Crystal  Space group  Case  Theory  Remark  Result
pseudowollastonite-type BaGeO3  C2/c  Al on Ge's site, site 4e at 0 0.83 0.25  hybrid DFT (HSE06)  -  transition level above valence band (+1/0) 1.02 eV; transition level below conduction band (+1/0) 4.39 eV; transition level above valence band (0/-1) 1.37 eV; transition level below conduction band (0/-1) 4.05 eV
anatase TiO2  I41/amd, No. 141  Zn interstitial defect (Zn_i)  hybrid DFT (HSE06)  further charges may be stable  transition level above valence band (+2/+1) 3.66 eV; transition level below conduction band (+2/+1) 0.02 eV; transition level above valence band (+1/0) 3.68 eV; transition level below conduction band (+1/0) 0.00 eV